crystal, space group, functional, result
ScGaO3, No. 155, MACE-MPA-0 (machine-learned potential), unit-cell volume (hexagonal axes) 329.7 Å³; number of atoms in the cell 30; volume per atom 10.99 Å³
antiperovskite AlLa3C, -, PET-MAD-S 1.6 (machine-learned potential), conventional cell volume 138.6 Å³; number of formula units Z 1
BiDyNa2S4, No. 10, r²SCAN, unit-cell volume (8 atoms) 186.1 Å³
ordered Sc0.25Al0.75N, No. 221, r²SCAN, unit-cell volume 73.53 Å³; number of atoms in the cell 8
RhNb, No. 51, GGA-PBEsol, cell volume V (4 atoms) 61.50 Å³; volume per atom 15.38 Å³
Fe2CeGe2, No. 139, r²SCAN, unit cell volume 176.0 Å³; number of formula units Z 2; volume per atom 17.60 Å³
V2MnBaK2O8, No. 164, GGA-PBEsol, unit cell volume (14 atoms) 201.9 Å³
WSeS, No. 8, PET-OMAD-S+D3(BJ) (machine-learned potential), conventional cell volume 318.9 Å³; number of formula units Z 6
catangasite (TaGa3Ca3Si2O14), -, SCAN, volume of the unit cell (Z = 1) 281.3 Å³
Zn2HfTiN4, Pmn21, r²SCAN, unit-cell volume (16 atoms) 201.8 Å³
Cd2Au2YMg, No. 164, PET-OMAD-S (machine-learned potential), unit-cell volume (Z = 1) 123.3 Å³; volume per atom 20.56 Å³
stannite-type SnHgCu2Te4, -, PET-MAD-S 1.6 (machine-learned potential), cell volume V (Z = 2) 486.6 Å³
cubic perovskite ZrPbO3, -, MACE-MPA-0 (machine-learned potential), volume of the unit cell 74.46 Å³; number of formula units Z 1; volume per atom 14.89 Å³
BaAu6Al2Sn2, P-1, r²SCAN, cell volume (Z = 1) 259.9 Å³; volume per atom 23.63 Å³
OsTiTe, No. 216, WC, volume of the unit cell 232.9 Å³; number of formula units Z 4
Cr4Zr2Si5, No. 72, r²SCAN, unit cell volume 618.6 Å³; number of atoms in the cell 44; volume per atom 14.06 Å³
Pb4Se2STe, No. 65, HSE06, conventional cell volume 477.3 Å³; number of formula units Z 2
TiRb4Se4, No. 215, LDA, unit cell volume (Z = 1) 300.6 Å³
Sn2Si3CGe4, No. 44, GGA-PBEsol, unit cell volume (Z = 2) 439.8 Å³
BaAg2HfF8, P2/m, r²SCAN, unit cell volume (Z = 1) 194.5 Å³; volume per atom 16.21 Å³
Al2CdSe2Te2, No. 5, SevenNet-0 (machine-learned potential), cell volume (Z = 2) 416.2 Å³
CoSi, No. 225, GGA-PBEsol, volume of the unit cell 97.97 Å³; number of atoms in the cell 8; volume per atom 12.25 Å³
perovskite ZnKF3, No. 221, vdW-DF-cx, unit-cell volume 67.50 Å³; number of formula units Z 1
cubic Hf3N4, No. 220, HSEsol, unit cell volume 292.9 Å³; number of atoms in the cell 28
AsSbSTe2, Imm2, SevenNet-l3i5 (machine-learned potential), cell volume V 556.4 Å³; number of atoms in the cell 20; volume per atom 27.82 Å³
Bi2CdK, No. 139, r²SCAN, cell volume V (16 atoms) 569.4 Å³
ordered Al0.5Ga1.5Se3, No. 8, GGA-PBEsol, volume of the unit cell 548.9 Å³; number of atoms in the cell 20
Zn2HgCdTe4, No. 8, GGA-PBEsol, volume of the unit cell (16 atoms) 494.8 Å³
Zr3C, No. 167, SG4, "conventional cell volume (hexagonal axes, Z = 6) 442.9 Å³"
C15 Al2Ca, -, optB88-vdW, cell volume (Z = 8) 507.6 Å³
ScPrGe, No. 139, r²SCAN, cell volume 303.2 Å³; number of atoms in the cell 12; volume per atom 25.27 Å³
AlGaCu2O4, No. 164, HSE06, volume of the unit cell 83.76 Å³; number of formula units Z 1